| compound | symmetry | theory | result |
|---|---|---|---|
| K4MnRu4(CO3)8·8H2O | P-1 | r2SCAN with spin–orbit coupling | anisotropy constant K 0.65 MJ/m³; anisotropy energy E_ani 0.57 meV per magnetic atom; spin magnetization 0.18 T |
| Li2CrTi2S6 | C2/m | r2SCAN with spin–orbit coupling | anisotropy constant K 0.0099 MJ/m³; anisotropy energy E_ani 0.012 meV per magnetic atom |
| Bi2MnCrO6 | P1 | r2SCAN with spin–orbit coupling | anisotropy constant K 0.88 MJ/m³; anisotropy energy E_ani 0.34 meV per magnetic atom; μ₀H_a 3.3 T; magnetic hardness parameter 1.59; upper bound on (BH)_max 87 kJ/m³; spin magnetization 0.66 T |
| Mo5CoRh6 | Immm | r2SCAN with spin–orbit coupling | anisotropy constant K 0.12 MJ/m³; anisotropy energy E_ani 0.13 meV per magnetic atom; spin magnetization 0.13 T |
| KBiMnCl6 | P-31c | r2SCAN with spin–orbit coupling | anisotropy constant K 0.040 MJ/m³; anisotropy energy E_ani 0.066 meV per magnetic atom; μ₀H_a 0.46 T; magnetic hardness parameter 1.02; upper bound on (BH)_max 10 kJ/m³; spin magnetization 0.22 T |
| Y2CrAgC | P4/mmm | r2SCAN with spin–orbit coupling | anisotropy constant K -0.69 MJ/m³; anisotropy energy E_ani -0.42 meV per magnetic atom; spin magnetization 0.30 T |
| Cs2IrF6 | P-3m1 | r2SCAN with spin–orbit coupling | anisotropy constant K -12.4 MJ/m³; anisotropy energy E_ani -13 meV per magnetic atom |
| TlFeW2O8 | P-3m1 | r2SCAN with spin–orbit coupling | anisotropy constant K -0.48 MJ/m³; anisotropy energy E_ani -0.62 meV per magnetic atom |
| La4CoAu3 | P4/mmm | r2SCAN with spin–orbit coupling | anisotropy constant K 0.30 MJ/m³; anisotropy energy E_ani 0.39 meV per magnetic atom |
| Co2RhIr2 | P-3m1 | r2SCAN with spin–orbit coupling | anisotropy constant K 8.53 MJ/m³; anisotropy energy E_ani 1.7 meV per magnetic atom; μ₀H_a 29 T; magnetic hardness parameter 4.47; upper bound on (BH)_max 107 kJ/m³; spin magnetization 0.73 T |
| MnScInSe3 | P21/m | r2SCAN with spin–orbit coupling | anisotropy constant K 0.099 MJ/m³; anisotropy energy E_ani 0.094 meV per magnetic atom |
| NaYMnBr6 | P-31c | r2SCAN with spin–orbit coupling | anisotropy constant K -0.018 MJ/m³; anisotropy energy E_ani -0.030 meV per magnetic atom |
| HfZr3Co2 | Fmm2 | r2SCAN with spin–orbit coupling | anisotropy constant K 0.076 MJ/m³; anisotropy energy E_ani 0.026 meV per magnetic atom |
| FeRh3Ir4 | C2/m | r2SCAN with spin–orbit coupling | anisotropy constant K 1.96 MJ/m³; anisotropy energy E_ani 1.4 meV per magnetic atom |
| elpasolite K2NaFeF6 | - | r2SCAN with spin–orbit coupling | anisotropy constant K -0.037 MJ/m³; anisotropy energy E_ani -0.033 meV per magnetic atom |
| Ni3RuPt | P-1 | r2SCAN with spin–orbit coupling | anisotropy constant K 1.38 MJ/m³; anisotropy energy E_ani 0.13 meV per magnetic atom; μ₀H_a 5.4 T; magnetic hardness parameter 2.03; upper bound on (BH)_max 84 kJ/m³; spin magnetization 0.65 T |